First-principles data

formula, space group, method, result
Zr4ReGa3, I4/mcm, DFT (PBE), density 8.48 g/cm³; energy relative to competing phases 77 meV atom⁻¹; crystal binding energy relative to isolated atoms 5.54 eV atom⁻¹; density of states at the Fermi energy 0.96 per eV per atom
cubic InAg2Hf, #225, PET-OMAD-S (machine-learned potential), E_f -0.1 eV atom⁻¹